hybrid DFT (HSE06) gives Ca$_2$PF (#62) a unit cell volume of 335.7 Å³, a number of formula units Z of 4 and a volume per atom of 20.98 Å³.

DFT-PBEsol gives Ti4MnMoNi2 (P4/mmm) a unit cell volume (8 atoms) of 108.5 Å³.

PET-OMAD-S (machine-learned potential) predicts that Al$_3$NiRhPt (#47) has a unit cell volume (12 atoms) of 156.7 Å³ and a volume per atom of 13.05 Å³.

DFT (LDA) gives In$_2$CS (#122) a unit-cell volume of 322.6 Å³ and a number of atoms in the cell of 16.

PET-OMat-S (machine-learned potential) predicts that NbSi$_4$C$_5$ (#160) has a unit-cell volume (hexagonal axes) of 337.9 Å³ and a number of formula units Z of 3.

DFT-PBE predicts that AlCuRh (#156) has a unit cell volume (Z = 1) of 41.28 Å³ and a volume per atom of 13.76 Å³.

DFT (r2SCAN) gives Fe$_2$Cr$_3$N (#92) a unit-cell volume (24 atoms) of 266.6 Å³.

PET-OMat-S (machine-learned potential) gives MgBaSbH (#156) a volume of the conventional unit cell of 104.1 Å³, a number of formula units Z of 1 and a volume per atom of 26.02 Å³.